orthorhombic HfSi2O6 (C222, orthorhombic) was studied in PET-OMat-S (machine-learned potential), where its unit cell volume (Z = 2) equals 310.1 Å³.
Within r2SCAN+rVV10, Hf3VSe8 (C2/m) (remark: doubtful) is found to have a unit cell volume (24 atoms) of 573.5 Å³.
monoclinic Fe(OH)Br (C2/m, monoclinic) was studied in r2SCAN+U+rVV10, where its unit cell volume (Z = 4) equals 235.4 Å³ and its volume per atom equals 14.71 Å³.
Within r2SCAN, Ho6AsP4 (Cmcm) is found to have a unit cell volume of 1031 Å³ and a number of atoms in the cell of 44.